Q: What does r²SCAN+rVV10 give for the WSi₂(110)–PtTe₂ monolayer interface?
A: The unrelaxed separation energy per unit area is 1.389 J/m², the interfacial separation d_int is 2.631 Å and the WF of the contact is 4.263 eV.

Q: What does r²SCAN+rVV10 give for the PdTe₂–WSi₂N₄ monolayer interface?
A: The unrelaxed separation energy per unit area is 0.276 J/m², the interfacial separation d_int is 3.534 Å, the WF of the contact is 4.798 eV and the change in E_vac after adding the 2D layer is -0.220 eV.

Q: What does r²SCAN+rVV10 give for the Td-WTe₂–PtSe₂ monolayer interface?
A: The unrelaxed separation energy per unit area is 0.257 J/m², the interfacial separation d_int is 3.408 Å, the WF of the contact is 4.695 eV and the change in E_vac after adding the 2D layer is 0.200 eV.

Task: estimate the r²SCAN+rVV10 result for the NiTe₂–InSe monolayer interface.
Answer: unrelaxed separation energy per unit area 0.250 J/m², interfacial separation d_int 3.456 Å, WF of the contact 4.654 eV and change in E_vac after adding the 2D layer -0.049 eV

Q: What does r²SCAN+rVV10 give for the Pt₃Sn(111)–GaSe monolayer interface?
A: The unrelaxed separation energy per unit area is 0.670 J/m², the interfacial separation d_int is 2.673 Å, the WF of the contact is 5.246 eV and the change in E_vac after adding the 2D layer is -0.984 eV.

Task: estimate the r²SCAN+rVV10 result for the Co(10-10)–GeSe monolayer interface (remark: the sheet didn't stay whole).
Answer: unrelaxed separation energy per unit area 3.07 J/m², WF of the contact 4.83 eV and change in E_vac after adding the 2D layer -0.214 eV

Task: estimate the r²SCAN+rVV10 result for monolayer BiOI on Pd(111).
Answer: unrelaxed separation energy per unit area 0.888 J/m², interfacial separation d_int 2.47 Å, WF of the contact 5.32 eV and change in E_vac after adding the 2D layer -0.789 eV

Q: What does r²SCAN+rVV10 give for monolayer InSe on Os(0001) (remark: the sheet didn't stay whole)?
A: The unrelaxed separation energy per unit area is 2.46 J/m², the interfacial separation d_int is 2.30 Å, the WF of the contact is 5.52 eV and the change in E_vac after adding the 2D layer is -0.249 eV.

Q: What does r²SCAN+rVV10 give for the NbSe₂–Bi₂Te₃ monolayer interface?
A: The unrelaxed separation energy per unit area is 0.279 J/m², the interfacial separation d_int is 3.376 Å, the WF of the contact is 5.805 eV and the change in E_vac after adding the 2D layer is -0.415 eV.

Task: estimate the r²SCAN+rVV10 result for the As(0001)–α-In₂Se₃ monolayer (octahedral In down) interface.
Answer: unrelaxed separation energy per unit area 0.273 J/m², interfacial separation d_int 3.25 Å, WF of the contact 4.73 eV and change in E_vac after adding the 2D layer -0.829 eV

Q: What does r²SCAN+rVV10 give for the TiS₂–α-In₂Se₃ monolayer (octahedral In down) interface?
A: The unrelaxed separation energy per unit area is 0.248 J/m², the interfacial separation d_int is 3.28 Å, the WF of the contact is 6.00 eV and the change in E_vac after adding the 2D layer is -1.51 eV.